{"formula": "trigonal HfSiC2", "sg": "P3m1", "xc": "SevenNet-l3i5+D3(BJ) (machine-learned potential)", "C44 [GPa]": 29.56, "polycrystalline Poisson's ratio ν (Hill average)": 0.386, "longitudinal wave velocity of the polycrystalline aggregate [km/s]": 5.554, "polycrystalline shear wave velocity [km/s]": 2.395, "Debye characteristic temperature from elastic data [K]": 340.1}
{"formula": "B1 calcium selenide", "case": "[001] axis strained uniaxially by +1%", "xc": "PBEsol", "calculated density [g/cm^3]": 3.896, "mean nearest-neighbour distance [Å]": 2.927, "minimum first-shell coordination distance d_min of Se [Å]": 2.927, "maximum distance from Se to its first-shell neighbors [Å]": 2.961, "mean ε_trans [%]": -0.135, "observed": "unstrained CaSe (Fm-3m): density = 3.82 g/cm³"}